Computed values

## KAu3Se2 (space group P-3m1)
hybrid DFT (HSE06) results
unit cell volume: 184.0 Å³
number of atoms in the cell: 6

## BaMg(SeO4)2 (space group R-3)
DFT (r2SCAN) results
unit cell volume (hexagonal axes): 496.1 Å³
number of formula units Z: 3
volume per atom: 13.78 Å³

## VRh3Ir4 (space group P4/mmm)
DFT (r2SCAN) results
unit cell volume: 110.6 Å³
number of formula units Z: 1
volume per atom: 13.82 Å³

## cubic ZrO2 (space group Fm-3m)
r²SCAN+rVV10 results
unit cell volume: 131.0 Å³
number of formula units Z: 4
volume per atom: 10.92 Å³

## CuIn11W12O48 (space group C2/m)
r²SCAN+U results
unit cell volume (Z = 2): 1732 Å³

## Li3Sb (space group Fm-3m)
DFT-PBEsol results
unit cell volume: 273.6 Å³
number of formula units Z: 4

## Cs2SrMnI4Br2 (space group I4/mmm)
MACE-MPA-0 (machine-learned potential) results
unit cell volume (20 atoms): 873.2 Å³

## ScCu3 (space group Pmmn)
DFT (r2SCAN) results
unit cell volume (Z = 2): 110.9 Å³

## BaO2 (space group C2/m)
PET-OMAD-S (machine-learned potential) results
unit cell volume (6 atoms): 97.08 Å³
volume per atom: 16.18 Å³

## Pd14InSb (space group P4/mmm)
DFT (r2SCAN) results
unit cell volume (16 atoms): 247.5 Å³
volume per atom: 15.47 Å³

## Ba4SnIr2O12 (space group R-3m)
DFT (r2SCAN) results
unit cell volume (hexagonal axes, 57 atoms): 800.9 Å³
volume per atom: 14.05 Å³

## MoGeO2 (space group R-3m)
r²SCAN+rVV10 results
unit cell volume (hexagonal axes, 12 atoms): 139.6 Å³
volume per atom: 11.63 Å³

## Ti2TaC3 (space group P-3m1)
DFT-PBEsol results
unit cell volume: 61.63 Å³
number of atoms in the cell: 6

## ZrTaV2Se6 (space group P3)
r²SCAN+rVV10 results
unit cell volume (60 atoms): 1247 Å³

## DyFeO3 (space group Pnma)
PBE0 results
unit cell volume: 223.6 Å³
number of atoms in the cell: 20

## Mg2AgInSe4 (space group I-42m)
PET-MAD-S 1.6 (machine-learned potential) results
unit cell volume (16 atoms): 433.4 Å³
volume per atom: 27.09 Å³

## Cs2PdH6 (space group Fm-3m)
DFT (r2SCAN) results
unit cell volume: 729.1 Å³
number of formula units Z: 4

## NaLaTi2O6 (space group R32)
hybrid DFT (HSE06) results
unit cell volume (hexagonal axes): 342.0 Å³
number of atoms in the cell: 30
volume per atom: 11.40 Å³

## Ca2PdIr3Ge2P2 (space group C2)
PET-OMat-S (machine-learned potential) results
unit cell volume: 349.2 Å³
number of formula units Z: 2

## AuCu2In2 (space group I4mm)
PET-OMat-S (machine-learned potential) results
unit cell volume (Z = 2): 183.6 Å³

## Co3In2Ge2 (space group Immm)
r²SCAN+rVV10 results
unit cell volume (14 atoms): 206.7 Å³

## CdZnSSe (space group P3m1)
rSCAN results
unit cell volume: 96.21 Å³
number of formula units Z: 1

## Ga3Bi (space group P4mm)
DFT (r2SCAN) results
unit cell volume (Z = 1): 90.56 Å³
volume per atom: 22.64 Å³

## Ta2NbSnS8 (space group Pmm2)
r²SCAN+D3(BJ) results
unit cell volume (12 atoms): 245.6 Å³
volume per atom: 20.47 Å³

## Tl2CuGaS3 (space group Cm)
HSE06+D3 results
unit cell volume: 333.8 Å³
number of formula units Z: 2

## FeCo (space group Fd-3m)
DFT (r2SCAN) results
unit cell volume: 181.6 Å³
number of formula units Z: 8

## TiNb2 (space group I4/mmm)
r²SCAN+D3(BJ)-ATM results
unit cell volume (Z = 2): 104.9 Å³

## Sr4O3 (space group P-43m)
MACE-MPA-0+D3(BJ) (machine-learned potential) results
unit cell volume (7 atoms): 187.4 Å³

## Ir3PtGe4 (space group Pm)
DFT (r2SCAN) results
unit cell volume: 126.2 Å³
number of formula units Z: 1
volume per atom: 15.77 Å³

## rock-salt BaS (space group Fm-3m)
DFT (r2SCAN) results
unit cell volume: 265.3 Å³
number of formula units Z: 4
volume per atom: 33.16 Å³

## Ba3V2O8 (space group R-3m)
PET-OMAD-S (machine-learned potential) results
unit cell volume (hexagonal axes): 607.3 Å³
number of formula units Z: 3
volume per atom: 15.57 Å³

## NiRhGa (space group P-3m1)
DFT (r2SCAN) results
unit cell volume: 75.96 Å³
number of atoms in the cell: 6